Compound  Space group  System  Method  Vacuum work function [eV]
RuNbO4  I41md  (101) face, outermost layer Ru, subsurface O  r²SCAN  4.22